Computed values

r2SCAN meta-GGA run on MoAlSi in P3212, (0001) surface, 4.4 Å film finished: calculated band gap = 0.00 eV
r2SCAN meta-GGA run on SrLu2Pd3 in P4/mmm, tetragonal finished: calculated band gap = 0.00 eV
HSE06 hybrid DFT run on Pt4Se3Cl2 in P-3m1, trigonal finished: calculated band gap = 0.00 eV
HSE06 hybrid DFT run on Sr3Ni2O5Cl2 in I4/mmm, tetragonal finished: calculated band gap = 0.00 eV
HSE06 hybrid DFT run on Cs2Ge2Br3Cl3 in P3m1 finished: calculated band gap = 3.83 eV
GW (G0W0@PBE) run on AlAs, under uniaxial strain of +1.6% in the [001] direction finished: calculated band gap = 1.95 eV; vs experiment: unstrained AlAs (zincblende, F-43m): band gap 2.23 eV (0 K)
HSE06 hybrid DFT run on RbInH2 in C2/m finished: calculated band gap = 2.05 eV
DFT (PBE) run on Cs2GeCl6 in Fm-3m, cubic finished: calculated band gap = 2.06 eV